{"formula": "CoRu7", "sg": "P-6m2", "xc": "DFT-r2SCAN", "modulus of elasticity in shear [GPa]": 175, "Young's modulus of elasticity [GPa]": 442}
{"formula": "Rb2Pb2(CO3)3", "sg": "I213", "xc": "DFT-r2SCAN", "average Bader volume of Rb [Å³]": 25.6, "average Bader volume of Pb [Å³]": 21.2, "average Bader volume of C [Å³]": 3.2, "average Bader volume of O [Å³]": 15.6}
{"formula": "ordered NaIn0.5Ga0.5H2", "sg": "Amm2, No. 38", "case": "+0.8% uniaxial strain parallel to [001]", "xc": "SOGGA11", "remark": "doubtful: the k-mesh, or the interpolation on it, may be too coarse", "average ε_∞": 7.784}
{"formula": "lithium terbium tetraphosphate", "sg": "C2/c, No. 15", "xc": "DFT-r2SCAN", "dimensionless Fröhlich coupling strength for electrons": 2.42, "E_b (electron polaron) [meV]": 172, "electron effective mass including polaronic renormalisation [m_e]": 0.86, "Fröhlich electron-phonon coupling parameter for holes": 12.7, "effective longitudinal optical phonon frequency [meV]": 69}
{"formula": "K8NaLi3As4", "sg": "Imm2", "case": "on the lattice of K8NaLi3P4", "xc": "GW (G0W0@r2SCAN)", "computed minimum direct energy gap [eV]": 1.217}
{"formula": "yttrium pentaphosphide", "sg": "P2_1/m, No. 11", "xc": "DFT-HSE06", "min. optical phonon freq. at Γ (imag. as negative) [1/cm]": 106.7}
{"formula": "orthorhombic Sr2ScGaO5", "case": "Eu-for-Sr substitution (Eu_Sr), at the allowed chemical potentials that minimize its formation energy", "xc": "r2SCAN with HSE06 band edges", "defect formation energy at the valence band maximum (q = +1) [eV]": -2.35, "defect formation energy at the valence band maximum (q = 0) [eV]": 0.18, "defect formation energy at the valence band maximum (q = -1) [eV]": 5.08}
{"formula": "a-Zr16.67Si16.67O66.67 (at.%)", "case": "N interstitial defect (N_i), avg. over sites", "xc": "DFT-r2SCAN", "remark": "the same calculation in HSE06 failed its lab check; a learned potential made the glass", "trap level E_t − E_v (0/1+) [eV]": 1.63, "acceptor ionization energy (1-/0) [eV]": 2.04, "trap level E_t − E_v (2-/1-) [eV]": 3.02, "trap level E_t − E_v (3-/2-) [eV]": 2.40, "trap level E_t − E_v (1-/1+) [eV]": 1.83, "trap level E_t − E_v (3-/1-) [eV]": 2.71}
{"formula": "lanthanum fluoride selenide", "sg": "P6_3/mmc, No. 194", "case": "Se-on-F antisite defect (Se_F), at the allowed chemical potentials that minimize its formation energy", "xc": "r2SCAN with HSE06 band edges", "defect formation enthalpy with the Fermi energy at midgap [eV]": 2.19}
{"formula": "ferroelectric orthorhombic hafnia", "case": "Mg–Sr defect pair (Mg_Hf–Sr_Hf)", "xc": "DFT-r2SCAN", "remark": "the host may rearrange around Mg_Hf–Sr_Hf(-2)", "trap level E_t − E_v (4-/2-) [eV]": 1.22}
{"formula": "CuV2S4", "sg": "Fd-3m", "xc": "r2SCAN+D4", "volume [A^3/atom]": 16.9}
{"formula": "Cu2Co2PtNi", "sg": "P4/mmm", "case": "-1% biaxial strain in the (001) plane", "xc": "SevenNet-l3i5 (machine-learned potential)", "min. optical phonon freq. at Γ (imag. as negative) [1/cm]": 74.19}